Computed values

Task: estimate the r2SCAN+rVV10 result for Co3IrTe8 (space group C2/m).
Answer: shortest interatomic distance between layers 3.52 angstrom